Q: What does r2SCAN meta-GGA give for BaIn3Sr2 in P4/mmm?
A: The avg. Bader vol. (Ba) is 30.9 Å³, the avg. Bader vol. (Sr) is 22.0 Å³ and the avg. Bader vol. (In) is 45.2 Å³.

Task: estimate the r2SCAN meta-GGA result for Ca2O6RuZn in C2/m.
Answer: avg. Bader vol. (Ca) 11.7 Å³, avg. Bader vol. (Zn) 8.2 Å³, avg. Bader vol. (Ru) 9.2 Å³ and avg. Bader vol. (O) 12.4 Å³

Q: What does r2SCAN meta-GGA give for ordered Mg3In1.5Al0.5 in P-3m1?
A: The avg. Bader vol. (Mg) is 13.7 Å³, the avg. Bader vol. (In) is 36.0 Å³ and the avg. Bader vol. (Al) is 35.3 Å³.

Task: estimate the r2SCAN meta-GGA result for Cu2MnTe2 in F-43m.
Answer: avg. Bader vol. (Cu) 15.3 Å³, avg. Bader vol. (Mn) 13.4 Å³ and avg. Bader vol. (Te) 32.5 Å³

Q: What does r2SCAN meta-GGA give for Ga2MgSrZn in I-4m2?
A: The avg. Bader vol. (Sr) is 19.9 Å³, the avg. Bader vol. (Mg) is 7.6 Å³, the avg. Bader vol. (Zn) is 22.4 Å³ and the avg. Bader vol. (Ga) is 29.8 Å³.

Q: What does r2SCAN meta-GGA give for CdZn(SeCN)4 in I-4?
A: The avg. Bader vol. (Cd) is 21.3 Å³, the avg. Bader vol. (Zn) is 11.4 Å³, the avg. Bader vol. (C) is 11.9 Å³, the avg. Bader vol. (N) is 21.0 Å³ and the avg. Bader vol. (Se) is 35.5 Å³.

Task: estimate the r2SCAN+rVV10 result for CaSb2Zn in I4/mmm.
Answer: avg. Bader vol. (Ca) 14.8 Å³, avg. Bader vol. (Zn) 16.6 Å³ and avg. Bader vol. (Sb) 35.0 Å³

Q: What does r2SCAN meta-GGA give for AlGa6Mg12 in R-3?
A: The avg. Bader vol. (Mg) is 8.3 Å³, the avg. Bader vol. (Ga) is 36.2 Å³ and the avg. Bader vol. (Al) is 56.2 Å³.

Task: estimate the r2SCAN+rVV10 result for Zr2AtCl5 in Amm2.
Answer: avg. Bader vol. (Zr) 13.5 Å³, avg. Bader vol. (At) 49.5 Å³ and avg. Bader vol. (Cl) 32.1 Å³

Task: estimate the r2SCAN meta-GGA result for Cu6MnPt2 in C2/m.
Answer: avg. Bader vol. (Mn) 10.1 Å³, avg. Bader vol. (Pt) 18.1 Å³ and avg. Bader vol. (Cu) 11.3 Å³

Q: What does r2SCAN meta-GGA give for Co2Ge2NSr2 in C2/m?
A: The avg. Bader vol. (Sr) is 18.4 Å³, the avg. Bader vol. (Co) is 14.6 Å³, the avg. Bader vol. (Ge) is 25.7 Å³ and the avg. Bader vol. (N) is 14.2 Å³.

Task: estimate the r2SCAN meta-GGA result for La4Rh4O11 in Pm.
Answer: avg. Bader vol. (La) 17.4 Å³, avg. Bader vol. (Rh) 13.3 Å³ and avg. Bader vol. (O) 11.2 Å³

Task: estimate the r2SCAN meta-GGA result for Ti3BTe in P21/m.
Answer: avg. Bader vol. (Ti) 12.1 Å³, avg. Bader vol. (B) 12.4 Å³ and avg. Bader vol. (Te) 27.9 Å³

Task: estimate the r2SCAN meta-GGA result for Pt2RhZn6 in C2/m.
Answer: avg. Bader vol. (Rh) 16.2 Å³, avg. Bader vol. (Pt) 19.7 Å³ and avg. Bader vol. (Zn) 11.7 Å³

Q: What does r2SCAN meta-GGA give for CaO12Tl4U3 in Im-3m?
A: The avg. Bader vol. (Tl) is 25.6 Å³, the avg. Bader vol. (Ca) is 12.1 Å³, the avg. Bader vol. (U) is 14.0 Å³ and the avg. Bader vol. (O) is 14.1 Å³.

Q: What does r2SCAN+rVV10 give for C10H10CuN2O6P2 in P-1?
A: The avg. Bader vol. (N) is 12.4 Å³, the avg. Bader vol. (H) is 5.2 Å³, the avg. Bader vol. (Cu) is 10.0 Å³, the avg. Bader vol. (C) is 11.1 Å³, the avg. Bader vol. (P) is 3.4 Å³ and the avg. Bader vol. (O) is 17.4 Å³.

Task: estimate the r2SCAN+rVV10 result for K4Sb3 in Cmcm.
Answer: avg. Bader vol. (K) 25.2 Å³ and avg. Bader vol. (Sb) 58.1 Å³

Q: What does r2SCAN+rVV10 give for C12H8S4 in P-1?
A: The avg. Bader vol. (C) is 10.5 Å³, the avg. Bader vol. (H) is 6.4 Å³ and the avg. Bader vol. (S) is 25.0 Å³.

Q: What does r2SCAN meta-GGA give for AuNbTa2 in Cmmm?
A: The avg. Bader vol. (Ta) is 17.3 Å³, the avg. Bader vol. (Nb) is 16.5 Å³ and the avg. Bader vol. (Au) is 19.8 Å³.

Q: What does r2SCAN+rVV10 give for C16H36N4NiO4P2S4 in P-1?
A: The avg. Bader vol. (S) is 27.7 Å³.

Task: estimate the r2SCAN meta-GGA result for Ga3IrY3 in C2/m.
Answer: avg. Bader vol. (Y) 16.9 Å³, avg. Bader vol. (Ir) 27.5 Å³ and avg. Bader vol. (Ga) 25.0 Å³

Task: estimate the r2SCAN meta-GGA result for Ba2MgSi3Zn4 in P-4m2.
Answer: avg. Bader vol. (Ba) 25.4 Å³, avg. Bader vol. (Mg) 8.3 Å³, avg. Bader vol. (Zn) 19.7 Å³ and avg. Bader vol. (Si) 25.3 Å³

Q: What does r2SCAN+rVV10 give for Cl12CoY7 in R-3?
A: The avg. Bader vol. (Y) is 15.8 Å³, the avg. Bader vol. (Co) is 31.0 Å³ and the avg. Bader vol. (Cl) is 32.8 Å³.

Q: What does r2SCAN meta-GGA give for InV2 in I4/mmm?
A: The avg. Bader vol. (V) is 13.8 Å³ and the avg. Bader vol. (In) is 21.5 Å³.

Q: What does r2SCAN+U+rVV10 give for Cl4CuRb2 in Cmce?
A: The avg. Bader vol. (Rb) is 27.8 Å³, the avg. Bader vol. (Cu) is 10.6 Å³ and the avg. Bader vol. (Cl) is 30.6 Å³.

Q: What does r2SCAN meta-GGA give for Ti6CoNi2 in Amm2?
A: The avg. Bader vol. (Ti) is 11.7 Å³, the avg. Bader vol. (Co) is 22.6 Å³ and the avg. Bader vol. (Ni) is 21.2 Å³.

Q: What does r2SCAN meta-GGA give for MnN in Pmmn?
A: The avg. Bader vol. (Mn) is 9.9 Å³ and the avg. Bader vol. (N) is 13.4 Å³.

Q: What does r2SCAN meta-GGA give for GaHfTe in P4/nmm?
A: The avg. Bader vol. (Ga) is 20.0 Å³, the avg. Bader vol. (Hf) is 15.2 Å³ and the avg. Bader vol. (Te) is 29.1 Å³.

Task: estimate the r2SCAN+rVV10 result for PbLaO2(NO3) in Cm.
Answer: avg. Bader vol. (Pb) 24.5 Å³, avg. Bader vol. (La) 18.9 Å³, avg. Bader vol. (N) 5.5 Å³ and avg. Bader vol. (O) 14.0 Å³

Task: estimate the r2SCAN+U result for FeMg3O6 in R-3.
Answer: avg. Bader vol. (Mg) 4.7 Å³, avg. Bader vol. (Fe) 6.1 Å³ and avg. Bader vol. (O) 13.7 Å³

Q: What does r2SCAN meta-GGA give for Mg3Pt12Y in P4/mmm?
A: The avg. Bader vol. (Y) is 11.9 Å³, the avg. Bader vol. (Mg) is 5.0 Å³ and the avg. Bader vol. (Pt) is 18.7 Å³.

Q: What does r2SCAN meta-GGA give for IrTaZn in P-62m?
A: The avg. Bader vol. (Ta) is 13.6 Å³, the avg. Bader vol. (Ir) is 20.0 Å³ and the avg. Bader vol. (Zn) is 12.0 Å³.